First-principles data

Formula, Symmetry, Functional, Result
Cu1 Lu1, Pm-3m, DFT-PBEsol, unit cell volume (2 atoms) 37.08 Å³
Al1 Cs1 H6 Na1 Rb1, F-43m, DFT-PBEsol, unit cell volume (40 atoms) 582.2 Å³; volume per atom 14.55 Å³
Cd1 Cl6 Cs2 Hg1, Fm-3m, r2SCAN+rVV10, volume of the unit cell (40 atoms) 1158 Å³
PtPdNi4, F-43m, DFT-PBEsol, unit-cell volume 285.9 Å³; number of formula units Z 4
RuCu2Al, F-43m, MACE-MPA-0 (machine-learned potential), conventional cell volume (16 atoms) 204.5 Å³
SnSi7, P3m1, DFT-PBEsol, unit cell volume 172.3 Å³; number of formula units Z 1
Na3 Sb1 Te4, I-43m, PBEsol+D3(BJ), unit cell volume 450.2 Å³; number of atoms in the cell 16
Ga2 La1 Pd2, I4/mmm, DFT (r2SCAN), unit cell volume 197.1 Å³; number of formula units Z 2
Al4 Ba1, I4/mmm, PET-MAD-S 1.6 (machine-learned potential), unit-cell volume 236.1 Å³; number of formula units Z 2
Nb4 S5 Se3, P3m1, rVV10, cell volume (12 atoms) 254.8 Å³
Dy4 Ga2 O18 Sr9, P-3c1, hybrid DFT (HSE06), unit cell volume 974.2 Å³; number of atoms in the cell 66
Ca3Mg2Cu2Sb4, P-3m1, r2SCAN+rVV10, unit cell volume 276.2 Å³; number of formula units Z 1; volume per atom 25.11 Å³